First-principles data

According to HSE06 hybrid DFT, a neutral Ti vacancy (6-fold site) in Ti10CuSb5 (space group C2) (32-atom cell, from the pure elements) (remark: doubtful: it includes the strain energy of another functional's geometry) has a defect formation enthalpy ΔHf of 1.77 eV.